compound & symmetry & theory & result \\
\hline
K3Na3CrBr8 & C2/m & r²SCAN+U+rVV10 & mean Bader charge (K) 0.83 e; mean Bader charge (Na) 0.88 e; mean Bader charge (Cr) 1.29 e; mean Bader charge (Br) -0.80 e \\
sodium lanthanum tin sulfide (Na3La3SnS8) & R-3m & r²SCAN+rVV10 & mean Bader charge (Na) 0.86 e; mean Bader charge (La) 1.93 e; mean Bader charge (Sn) 1.69 e; mean Bader charge (S) -1.26 e \\